Formula, Symmetry, Functional, Result
BaLuYTiO6, Pc, DFT-r2SCAN, conventional cell volume (Z = 2) 264.6 Å³
HfRuAl2, F-43m, PET-MAD-S 1.6 (machine-learned potential), volume of the unit cell 251.5 Å³; number of atoms in the cell 16; volume per atom 15.72 Å³
hexagonal KPd3Si2, P6/mmm, DFT-r2SCAN, conventional cell volume (Z = 1) 108.7 Å³
hexagonal Cs2Zn3N2O, P6/mmm, SevenNet-l3i5 (machine-learned potential), unit cell volume (Z = 1) 234.3 Å³
triclinic AlTaWO7, P1, r2SCAN+rVV10, cell volume (20 atoms) 214.6 Å³
rhombohedral Cs3AuO (cesium auride oxide), R-3, r2SCAN+rVV10, "volume of the unit cell (hexagonal axes, Z = 6) 1105 Å³"
monoclinic PdCoSb4, P2_1/c, MACE-MPA-0 (machine-learned potential), unit cell volume (12 atoms) 261.2 Å³
rock-salt tin(II) sulfide, -, DFT (LDA), conventional cell volume 183.3 Å³; number of atoms in the cell 8
orthorhombic Nb2WSi6, C222, PET-OMat-S (machine-learned potential), volume of the conventional unit cell 258.9 Å³; number of atoms in the cell 18
monoclinic Ag3Co3SeS5, Cm, DFT-HSE06, unit cell volume 424.4 Å³; number of atoms in the cell 24
tetragonal Ta4Rh, I4/m, MACE-MPA-0 (machine-learned potential), cell volume V (Z = 2) 172.4 Å³; volume per atom 17.24 Å³
Ta3CN2, Amm2, DFT-PBEsol, cell volume V 275.7 Å³; number of atoms in the cell 24